First-principles data

| Compound | Method | Remark | 300 K min. thermal conductivity (Cahill-Pohl) [W m⁻¹ K⁻¹] | Cahill minimum lattice thermal conductivity κ_min at high temperature [W m⁻¹ K⁻¹] | Longitudinal acoustic velocity [km s⁻¹] | Transverse sound velocity [km s⁻¹] |
|---|---|---|---|---|---|---|
| amorphous Hf16.5Zr8.4Si6.6Al5.1O48.8N14.6 | r²SCAN+rVV10 | a learned potential made the glass | 1.0 | 1.2 | 5.41 | 2.88 |
| amorphous Ta50La31Hf19 oxide | r²SCAN+rVV10 | a learned potential made the glass | 0.76 | 0.82 | 4.25 | 2.18 |
| amorphous Zn31.5In14.8O53.7 | r²SCAN+rVV10 | a learned potential made the glass | 0.91 | 1.0 | 4.98 | 2.42 |
| amorphous SbS (atomic ratio Sb:S = 44:56) | r²SCAN+rVV10 | a learned potential made the glass; its conductivities tend to be high | 0.31 | 0.31 | 2.47 | 1.36 |